DFT (PBEsol) gives ordered RbKZnSi₀.₅Ge₀.₅ (space group Cm, No. 8) (Cm order with 50% unlike pairs) a formation enthalpy of -0.05 eV atom⁻¹. r²SCAN+U predicts that RbCr₂HfO₈ (space group C2/m, No. 12) has a formation enthalpy of -2.33 eV atom⁻¹. r²SCAN+rVV10 gives C₂₄H₁₆Cd₂N₁₄O₆ (space group P1̄, No. 2) a formation enthalpy of -0.01 eV atom⁻¹. r²SCAN+U gives NaCrVO₅ (space group C2/c, No. 15) a formation enthalpy of -2.25 eV atom⁻¹.